| Compound | Space group | Method | Result |
|---|---|---|---|
| Ag3Nb4 | P6/mmm | HSE06 | lowest zone-center optical phonon frequency (negative if imaginary) 81.18 cm⁻¹ |
| C2MgSbV4 | P-6m2 | PBEsol | lowest zone-center optical phonon frequency (negative if imaginary) 80.65 cm⁻¹; ab-plane electron-phonon resistivity at 300 K 76.05 micro-ohm cm; e-ph resistivity at 300 K (I ∥ c) 81.14 micro-ohm cm; electron-phonon coupling strength λ 0.742; 300 K electron mean free path 2.449 nm |